Simulation summary

Within r2SCAN with HSE06 band edges, nitrogen-site oxygen in gamma-Ge$_3$N$_4$ (in equilibrium with the phases into which the crystal would decompose) (remark: further charges may be stable) is found to have a defect formation energy at the valence band maximum (q = +1) of -1.46 eV and a defect formation energy at the valence band maximum (q = -1) of 5.34 eV.
C11b Zr$_2$Pd was studied in EAM (force field) (remark: without LO-TO splitting), where its highest Γ-point phonon frequency equals 182 cm-1.